DFT results

| crystal | space group | method | remark | result |
|---|---|---|---|---|
| Gd2Au2GaAs | P-6m2 | GGA-PBEsol | another spin order may be lower | magnetic moment 14.19 μB/formula unit |
| Cd3Pt6CoNi2 | C2/m | GAM | another spin order may be lower | net moment per formula unit 4.63 μB |